TiSi2(010) (Fddd)/cubic ScAl3(100) stack / r²SCAN+rVV10 / work of separation per unit area: 2.52 J/m² / minimum atom–atom distance between film and substrate: 2.41 Å / work function of TiSi2 minus that of ScAl3: 0.77 eV
P42/nmc ZrO2(100) on P2/c GdTaO4(001) / r²SCAN+rVV10 / work of separation per unit area: 1.84 J/m² / minimum atom–atom distance between film and substrate: 1.94 Å / interface dipole: -1.23 eV
cubic ZrN(100)/cubic TaC(100) stack / r²SCAN+rVV10 / work of separation per unit area: 3.65 J/m² / minimum atom–atom distance between film and substrate: 2.24 Å / work function of ZrN minus that of TaC: -1.54 eV
tetragonal AgAlS2(101)/cubic CdSe(110) stack / r²SCAN+rVV10 / work of separation per unit area: 0.710 J/m² / minimum atom–atom distance between film and substrate: 2.34 Å / interface dipole: 0.347 eV
Pt(111) on a B-terminated MgB2(0001) substrate / r²SCAN+rVV10 (remark: this method failed its lab check) / interface separation energy: 4.39 J/m² / work of adhesion (lesser of the work of separation and twice the metal surface energy): 4.20 J/m² / Young–Dupré contact angle: 0 degrees
cubic NbRuSb(110)/cubic ZrO2(110) stack / r²SCAN+rVV10 / work of separation per unit area: 1.96 J/m² / minimum atom–atom distance between film and substrate: 1.92 Å / interface dipole: 1.45 eV
cubic SrTiO3(100)/orthorhombic BaZnOS(010) stack / r²SCAN+rVV10 / work of separation per unit area: 0.662 J/m² / minimum atom–atom distance between film and substrate: 2.57 Å / interface dipole: 0.159 eV
rhombohedral LaCuO2(11-20)/TiO2(100) (P42/mnm) stack / r²SCAN+rVV10 / work of separation per unit area: 0.500 J/m² / minimum atom–atom distance between film and substrate: 2.68 Å / interface dipole: -1.64 eV
cubic AgBr(111)/rhombohedral TlBiS2(0001) stack / r²SCAN+rVV10 / work of separation per unit area: 0.67 J/m² / minimum atom–atom distance between film and substrate: 2.76 Å / interface dipole: 1.85 eV
Pt3Sn(111) on TiO2(001) (anatase structure) / r²SCAN+rVV10 (remark: this method failed a lab check: a work of adhesion's change between two substrates) / interface separation energy: 0.88 J/m² / work of adhesion (lesser of the work of separation and twice the metal surface energy): 0.88 J/m² / Young–Dupré contact angle: 119 degrees
In(101) on an Al-terminated AlB2(10−14) substrate / r²SCAN+rVV10 / interface separation energy: 1.40 J/m² / work of adhesion (lesser of the work of separation and twice the metal surface energy): 1.03 J/m² / Young–Dupré contact angle: 0 degrees / film–substrate separation: 1.99 Å
tetragonal GeO2(110)/cubic CsH(110) stack, fit 2 / r²SCAN+rVV10 / work of separation per unit area: 0.542 J/m² / minimum atom–atom distance between film and substrate: 2.82 Å / interface dipole: 2.80 eV
half-Heusler ThNiSn(110)/orthorhombic PbZrO3(100) stack / r²SCAN+rVV10 / work of separation per unit area: 1.42 J/m² / minimum atom–atom distance between film and substrate: 2.06 Å / interface dipole: 0.63 eV
cubic YPd3(110)/orthorhombic ZrGeTe4(010) stack / r²SCAN+rVV10 (remark: this method failed a lab check: work of separation) / work of separation per unit area: 1.47 J/m²
cubic HfN(100)/hexagonal Nd(0001) stack / r²SCAN+rVV10 / work of separation per unit area: 2.22 J/m² / minimum atom–atom distance between film and substrate: 2.67 Å / work function of HfN minus that of Nd: -1.14 eV
ilmenite-type CaSnO3(10-14)/tetragonal AlGaAs2(112) [zincblende (110)] stack / r²SCAN+rVV10 / work of separation per unit area: 1.56 J/m² / minimum atom–atom distance between film and substrate: 1.80 Å / interface dipole: -0.70 eV